Simulation summary

Compound & Symmetry & Functional & Result \\
\hline
CaPd4ZnSn2 & R-3m & r2SCAN & energy above the ground-state hull 61 meV atom⁻¹; cohesive energy 3.92 eV per atom; N(E_F) 0.37 per eV per atom; bare Sommerfeld coefficient 7.04 mJ/(mol K²); mass density 8.71 g/cm^3; formation energy per atom including spin-orbit coupling -0.609 eV per atom \\
Mg13Au2 & P-1 & r2SCAN & energy above the ground-state hull 54 meV atom⁻¹; cohesive energy 2.12 eV per atom; N(E_F) 0.35 per eV per atom; bare Sommerfeld coefficient 12.4 mJ/(mol K²); mass density 3.61 g/cm^3; formation energy per atom including spin-orbit coupling -0.187 eV per atom \\
La2Ni2Ga & Cmmm & r2SCAN & energy above the ground-state hull 41 meV atom⁻¹; cohesive energy 4.43 eV per atom; N(E_F) 0.62 per eV per atom; bare Sommerfeld coefficient 7.30 mJ/(mol K²); mass density 7.18 g/cm^3 \\
La3Mn2Ga9 & Immm & r2SCAN & energy above the ground-state hull 52 meV atom⁻¹; cohesive energy 3.69 eV per atom; N(E_F) 0.28 per eV per atom; bare Sommerfeld coefficient 9.4 mJ/(mol K²); mass density 6.87 g/cm^3 \\
Zr2V3Al & R-3m & r2SCAN & energy above the ground-state hull 64 meV atom⁻¹; cohesive energy 4.97 eV per atom; N(E_F) 0.96 per eV per atom; bare Sommerfeld coefficient 13.50 mJ/(mol K²); mass density 5.74 g/cm^3 \\
Ti4C2SbAs & P-6m2 & r2SCAN & energy above the ground-state hull 22 meV atom⁻¹; cohesive energy 5.82 eV per atom; N(E_F) 0.55 per eV per atom; bare Sommerfeld coefficient 10.24 mJ/(mol K²); mass density 6.08 g/cm^3; formation energy per atom including spin-orbit coupling -0.896 eV per atom \\
Y4Fe4In & C2/m & r2SCAN & energy above the ground-state hull 205 meV atom⁻¹; cohesive energy 4.16 eV per atom; N(E_F) 0.75 per eV per atom; bare Sommerfeld coefficient 15.84 mJ/(mol K²); mass density 5.91 g/cm^3 \\
Ag3Pd3Se8 & R-3m & r2SCAN & energy above the ground-state hull 75 meV atom⁻¹; cohesive energy 3.12 eV per atom; N(E_F) 0.64 per eV per atom; bare Sommerfeld coefficient 21.0 mJ/(mol K²); mass density 6.68 g/cm^3 \\
MnRu2As & Fm-3m & r2SCAN & energy above the ground-state hull 74 meV atom⁻¹; cohesive energy 4.89 eV per atom; N(E_F) 0.44 per eV per atom; bare Sommerfeld coefficient 4.12 mJ/(mol K²); mass density 10.19 g/cm^3 \\
Y3Sc3IrSi2 & P-62m & r2SCAN & energy above the ground-state hull 0.0 meV atom⁻¹; cohesive energy 5.32 eV per atom; N(E_F) 0.68 per eV per atom; bare Sommerfeld coefficient 14.49 mJ/(mol K²); mass density 5.31 g/cm^3; formation energy per atom including spin-orbit coupling -0.778 eV per atom \\
Ta3Mo5 & R-3m & r2SCAN & energy above the ground-state hull 22 meV atom⁻¹; cohesive energy 6.67 eV per atom; N(E_F) 0.51 per eV per atom; bare Sommerfeld coefficient 9.52 mJ/(mol K²); mass density 12.96 g/cm^3; formation energy per atom including spin-orbit coupling -0.176 eV per atom \\
hexagonal Laves phase YRu2 & - & r2SCAN & energy above the ground-state hull 0.0 meV atom⁻¹; cohesive energy 5.89 eV per atom; N(E_F) 1.00 per eV per atom; bare Sommerfeld coefficient 7.05 mJ/(mol K²); mass density 9.14 g/cm^3 \\
HfNi4Sn & F-43m & r2SCAN & energy above the ground-state hull 56 meV atom⁻¹; cohesive energy 5.06 eV per atom; N(E_F) 0.67 per eV per atom; bare Sommerfeld coefficient 9.48 mJ/(mol K²); mass density 11.04 g/cm^3; formation energy per atom including spin-orbit coupling -0.356 eV per atom \\
Ga13Sn3 & Amm2 & r2SCAN & energy above the ground-state hull 143 meV atom⁻¹; cohesive energy 2.77 eV per atom; N(E_F) 0.39 per eV per atom; bare Sommerfeld coefficient 14.6 mJ/(mol K²); mass density 6.47 g/cm^3; formation energy per atom including spin-orbit coupling 0.144 eV per atom \\
AcOsSiH & P4/nmm & r2SCAN & energy above the ground-state hull 0.0 meV atom⁻¹; cohesive energy 5.36 eV per atom; N(E_F) 0.29 per eV per atom; bare Sommerfeld coefficient 2.68 mJ/(mol K²); mass density 10 g/cm^3; formation energy per atom including spin-orbit coupling -0.688 eV per atom \\
Sc6NbTe2 & P-62m & r2SCAN & energy above the ground-state hull 16 meV atom⁻¹; cohesive energy 4.51 eV per atom; N(E_F) 0.86 per eV per atom; bare Sommerfeld coefficient 18.18 mJ/(mol K²); mass density 4.88 g/cm^3; formation energy per atom including spin-orbit coupling -0.599 eV per atom \\
Sc6Sn2O & P-3m1 & r2SCAN & energy above the ground-state hull 6 meV atom⁻¹; cohesive energy 4.89 eV per atom; N(E_F) 0.56 per eV per atom; bare Sommerfeld coefficient 11.88 mJ/(mol K²); mass density 4.84 g/cm^3; formation energy per atom including spin-orbit coupling -1.160 eV per atom \\
Ba2Pt6GeAs & R-3m & r2SCAN & energy above the ground-state hull 38 meV atom⁻¹; cohesive energy 5.24 eV per atom; N(E_F) 0.40 per eV per atom; bare Sommerfeld coefficient 9.5 mJ/(mol K²); mass density 12.17 g/cm^3; formation energy per atom including spin-orbit coupling -0.696 eV per atom \\
SmRh3C & Pm-3m & r2SCAN & energy above the ground-state hull 0.0 meV atom⁻¹; N(E_F) 0.12 per eV per atom; bare Sommerfeld coefficient 1.40 mJ/(mol K²); mass density 10.71 g/cm^3 \\
BaMgPd2Zn2 & P-3m1 & r2SCAN & energy above the ground-state hull 20 meV atom⁻¹; cohesive energy 3.02 eV per atom; N(E_F) 0.44 per eV per atom; bare Sommerfeld coefficient 6.30 mJ/(mol K²); mass density 6.51 g/cm^3 \\
Rb5RuO4 & P4/nmm & r2SCAN+rVV10 & energy above the ground-state hull 54 meV atom⁻¹; cohesive energy 3.45 eV per atom; N(E_F) 0.57 per eV per atom; bare Sommerfeld coefficient 13.4 mJ/(mol K²); mass density 2.91 g/cm^3 \\
Zr6CuGa2 & P-62m & r2SCAN & energy above the ground-state hull 39 meV atom⁻¹; cohesive energy 5.21 eV per atom; N(E_F) 1.01 per eV per atom; bare Sommerfeld coefficient 21.42 mJ/(mol K²); mass density 6.85 g/cm^3 \\
Ag4S2F3 & C2/c & r2SCAN & energy above the ground-state hull 15 meV atom⁻¹; cohesive energy 3.04 eV per atom; N(E_F) 0.26 per eV per atom; bare Sommerfeld coefficient 5.49 mJ/(mol K²); mass density 6.38 g/cm^3 \\
SrFeGe & P4/nmm & r2SCAN & energy above the ground-state hull 160 meV atom⁻¹; cohesive energy 3.77 eV per atom; N(E_F) 0.05 per eV per atom; bare Sommerfeld coefficient 0.33 mJ/(mol K²); mass density 5.26 g/cm^3 \\